Simulation summary

[r2SCAN meta-GGA] ZnBe2S3 in Fdd2: mean longitudinal polar phonon = 61 meV